At the DFT-HSE06 level, interstitial As in Ga5As3Se3 (Pmm2) (remark: further charges may be stable) shows a (1+/0) charge transition level above the VBM of 0.95 eV and a (1+/0) charge transition level below the CBM of 0.52 eV. According to DFT-HSE06, a C dopant on an As site (C_As) in Be₂Si₂AsP₃ (C2, no. 5) has a (0/1-) charge transition level above the VBM of 0.06 eV and a (0/1-) charge transition level below the CBM of 1.62 eV. According to r2SCAN+rVV10 with HSE06 band edges, a missing Sb atom (V_Sb) in aluminum antimonide (AlSb) (remark: further charges may be stable) has a (1+/0) charge transition level above the VBM of 0.70 eV, a (1+/0) charge transition level below the CBM of 1.06 eV, a (0/1-) charge transition level above the VBM of 0.81 eV, a (0/1-) charge transition level below the CBM of 0.96 eV, a (1-/2-) charge transition level above the VBM of 1.00 eV and a (1-/2-) charge transition level below the CBM of 0.76 eV. At the r2SCAN+rVV10 with HSE06 band edges level, a missing Se atom (V_Se) in lead selenide (PbSe) (Cmcm, no. 63) (remark: further charges may be stable) shows a (2+/0) charge transition level above the VBM of 0.85 eV and a (2+/0) charge transition level below the CBM of 0.48 eV. At the r2SCAN+rVV10 with HSE06 band edges level, Ag on Ga's site in AgGa2AsSe2 (I-4m2) (remark: further charges may be stable) shows a (1-/2-) charge transition level above the VBM of 0.82 eV and a (1-/2-) charge transition level below the CBM of 0.10 eV. At the DFT-r2SCAN level, a Ru dopant on a Si site (Ru_Si) in a-Si₂N₂O (average over sites) (remark: the same calculation in HSE06 failed its lab check in oxides; a learned potential made the glass) shows a (2+/1+) charge transition level above the VBM of -0.63 eV, a (1+/0) charge transition level above the VBM of 0.54 eV, a (0/1-) charge transition level above the VBM of 1.59 eV and a (1-/2-) charge transition level above the VBM of 3.04 eV. According to r2SCAN with HSE06 band edges, a Sb dopant on a Ge site (Sb_Ge) in cadmium germanium nitride (CdGeN₂) (I4̄2d, no. 122) (remark: further charges may be stable) has a (1+/0) charge transition level above the VBM of 2.01 eV and a (1+/0) charge transition level below the CBM of 0.02 eV. At the r2SCAN+rVV10 with HSE06 band edges level, a Zr dopant on a Sc site (Zr_Sc) in Sc₂TeS₂ (Immm, no. 71) (remark: further charges may be stable) shows a (1+/0) charge transition level above the VBM of 1.23 eV and a (1+/0) charge transition level below the CBM of 0.29 eV. According to DD-RSH-CAM, Cr on Li's site in ferroelectric LiNbO3 (R3c) (remark: further charges may be stable) has a (4+/3+) charge transition level above the VBM of 1.37 eV, a (4+/3+) charge transition level below the CBM of 4.84 eV, a (3+/2+) charge transition level above the VBM of 1.61 eV, a (3+/2+) charge transition level below the CBM of 4.60 eV, a (2+/1+) charge transition level above the VBM of 5.12 eV and a (2+/1+) charge transition level below the CBM of 1.08 eV. According to DFT-HSE06, the Zr-vacancy pair (Zr_La–V_La) in A-lanthana (remark: the host may rearrange around Zr_La–v_La(0)) has a (0/2-) charge transition level above the VBM of 1.66 eV and a (0/2-) charge transition level below the CBM of 3.65 eV. According to r2SCAN with HSE06 band edges, a Ge self-interstitial (Geᵢ) in chalcopyrite-type zinc germanium phosphide has a (2+/0) charge transition level above the VBM of 0.83 eV, a (2+/0) charge transition level below the CBM of 1.06 eV, a (0/1-) charge transition level above the VBM of 1.60 eV, a (0/1-) charge transition level below the CBM of 0.29 eV, a (1-/2-) charge transition level above the VBM of 1.62 eV and a (1-/2-) charge transition level below the CBM of 0.26 eV. According to DFT-r2SCAN, a Zr dopant on a Hf site (Zr_Hf) in a-HfO₂ (average over sites) (remark: the same calculation in HSE06 failed its lab check; a learned potential made the glass) has a (1+/0) charge transition level above the VBM of 0.26 eV and a (0/1-) charge transition level above the VBM of 4.14 eV. According to r2SCAN with HSE06 band edges, a Ti dopant on a Ta site (Ti_Ta) in B-tantala has a (1-/2-) charge transition level above the VBM of 4.38 eV and a (1-/2-) charge transition level below the CBM of 0.31 eV. At the DFT-HSE06 level, interstitial H in PrBO3 (Pnma) (remark: 4f levels left out) shows a (1+/1-) charge transition level above the VBM of 3.99 eV and a (1+/1-) charge transition level below the CBM of 2.35 eV. At the DD-RSH-CAM level, Zr on Y's site in YZnAsO (P4/nmm) (remark: further charges may be stable) shows a (1+/0) charge transition level above the VBM of 1.42 eV and a (1+/0) charge transition level below the CBM of 0.44 eV. At the r2SCAN with HSE06 band edges level, a F dopant on an O site (F_O) in AgCu₃O₂ (R3̄m, no. 166) shows a (1+/1-) charge transition level above the VBM of 1.08 eV and a (1+/1-) charge transition level below the CBM of 0.86 eV. According to DFT-HSE06, the Zn-Cu pair (Zn_Al–Cuᵢ) in α-aluminum oxide (remark: Zn_Al–Cu_i can rearrange into a lower defect) has a (1+/0) charge transition level above the VBM of 3.16 eV and a (1+/0) charge transition level below the CBM of 4.95 eV. At the DFT-HSE06 level, Sr on Hf's site next to W on Hf's site in HfZrO4 (Pc) (an ordered alloy) (remark: some electrons of Sr_Hf–W_Hf(-5) may be the host's own; Sr_Hf–W_Hf(-5) may not be converged; some electrons of Sr_Hf–W_Hf(-6) may be the host's own; Sr_Hf–W_Hf(-6) may not be converged) shows a (5-/6-) charge transition level above the VBM of 5.47 eV and a (5-/6-) charge transition level below the CBM of 0.11 eV. At the DFT-HSE06 level, a Si dopant on a N site (Si_N) in P₂N₆H₁₀S (P2₁/c, no. 14) (Wyckoff 4e, x = 0.01, y = 0.56, z = 0.24) shows a (1+/1-) charge transition level above the VBM of 2.88 eV and a (1+/1-) charge transition level below the CBM of 2.77 eV. According to DFT-HSE06, the Bi-Pt pair (Bi_Si–Pt_Si) in silicon (Si) (remark: at or just beyond a band edge in HSE06) has a (2+/1+) charge transition level above the VBM of -0.01 eV and a (2+/1+) charge transition level below the CBM of 1.16 eV. At the r2SCAN+rVV10 with HSE06 band edges level, Te vacancy in Al2TeSe2 (I41md) (remark: further charges may be stable) shows a (2+/0) charge transition level above the VBM of 0.45 eV, a (2+/0) charge transition level below the CBM of 2.84 eV, a (0/1-) charge transition level above the VBM of 2.41 eV, a (0/1-) charge transition level below the CBM of 0.87 eV, a (1-/2-) charge transition level above the VBM of 2.95 eV and a (1-/2-) charge transition level below the CBM of 0.34 eV. According to DFT-HSE06, a missing W atom (V_W) in Ba₃SrZn₂W₂O₁₂ (R3m, no. 160) (3a (0, 0, 0.87)) has a (2-/6-) charge transition level above the VBM of 2.53 eV and a (2-/6-) charge transition level below the CBM of 1.95 eV. According to r2SCAN+rVV10 with HSE06 band edges, antisite Ge on the S sublattice (Ge_S) in orthorhombic germanium monosulfide (remark: further charges may be stable) has a (2+/0) charge transition level above the VBM of 0.28 eV, a (2+/0) charge transition level below the CBM of 1.41 eV, a (0/2-) charge transition level above the VBM of 0.71 eV and a (0/2-) charge transition level below the CBM of 0.98 eV. According to DFT-HSE06, the Ca-Cl pair (Ca_Ga–Cl_O) in beta-gallium(III) oxide (C2/m, no. 12) has a (2+/1+) charge transition level above the VBM of 0.33 eV, a (2+/1+) charge transition level below the CBM of 3.86 eV, a (1+/0) charge transition level above the VBM of 0.48 eV and a (1+/0) charge transition level below the CBM of 3.70 eV.